| compound | space group | method | conventional cell volume [Å³] | number of formula units Z |
|---|---|---|---|---|
| TlMnZrS3 | Cmcm | r2SCAN | 538.8 | 4 |
| Cu2SrSnSe4 | I-42m | HSE06 | 407.6 | 2 |